{"compound": "Cs₅V₂Se₆", "space_group": "C2/m", "method": "DFT (PBEsol)", "bulk modulus K [GPa]": 9}
{"compound": "Ag₂In₈Sn", "space_group": "P-1", "method": "r2SCAN meta-GGA", "bulk modulus K [GPa]": 43}
{"compound": "SnGe2O6", "space_group": "C2/c", "method": "r2SCAN meta-GGA", "bulk modulus K [GPa]": 78}
{"compound": "Ti₃Mo₃B₄", "space_group": "Amm2", "method": "r2SCAN meta-GGA", "bulk modulus K [GPa]": 254}
{"compound": "Fe5Pt", "space_group": "Cmmm", "method": "r2SCAN meta-GGA", "bulk modulus K [GPa]": 196}
{"compound": "Ge₃As₂P", "space_group": "C2/m", "method": "r²SCAN+rVV10", "bulk modulus K [GPa]": 34}
{"compound": "La₂Mo₂O₉", "space_group": "P1", "method": "r2SCAN meta-GGA", "bulk modulus K [GPa]": 64}
{"compound": "Pt₅ZnSi", "space_group": "P4/mmm", "method": "r2SCAN meta-GGA", "bulk modulus K [GPa]": 227}
{"compound": "Nb₂Cr₃Ga", "space_group": "R-3m", "method": "r2SCAN meta-GGA", "bulk modulus K [GPa]": 221}
{"compound": "YNb₂Mn₉", "space_group": "C2/m", "method": "r2SCAN meta-GGA", "bulk modulus K [GPa]": 82}
{"compound": "CsRb₂Au₃", "space_group": "P4/mmm", "method": "DFT (PBEsol)", "bulk modulus K [GPa]": 16}
{"compound": "Sm₂SCl₄", "space_group": "C2/c", "method": "r2SCAN meta-GGA", "bulk modulus K [GPa]": 53}
{"compound": "orthorhombic ZnTa₂O₆", "method": "r2SCAN meta-GGA", "bulk modulus K [GPa]": 182}
{"compound": "Mn2Ti3GaS8", "space_group": "R-3m", "method": "DFT (PBEsol)", "remark": "not the ground state", "bulk modulus K [GPa]": 83}
{"compound": "D019 Fe3Ge", "space_group": "P63/mmc", "method": "r2SCAN meta-GGA", "bulk modulus K [GPa]": 141}
{"compound": "anti-rutile Ti₂N", "method": "r2SCAN meta-GGA", "bulk modulus K [GPa]": 217}
{"compound": "Cd₃HgSSeTe₂", "space_group": "Cm", "method": "PET-OMAD-S (machine-learned potential)", "bulk modulus K [GPa]": 46}
{"compound": "MnRhPt2", "space_group": "P4/mmm", "method": "r2SCAN meta-GGA", "bulk modulus K [GPa]": 224}
{"compound": "K₂CuAuC₄", "space_group": "P4/mmm", "method": "DFT-LDA", "bulk modulus K [GPa]": 50}
{"compound": "CaLa₅Te₆", "space_group": "C2/m", "method": "r²SCAN+rVV10", "bulk modulus K [GPa]": 57}
{"compound": "BaMgBiF", "space_group": "P4/nmm", "method": "r²SCAN+rVV10", "bulk modulus K [GPa]": 42}
{"compound": "Mg6Sb5", "space_group": "R-3c", "method": "r²SCAN+rVV10", "bulk modulus K [GPa]": 44}
{"compound": "AgAlCr₄Te₈", "space_group": "F-43m", "method": "r²SCAN+rVV10", "bulk modulus K [GPa]": 59}
{"compound": "Ca2Ag5Zn2", "space_group": "P4/mmm", "method": "r2SCAN meta-GGA", "bulk modulus K [GPa]": 64}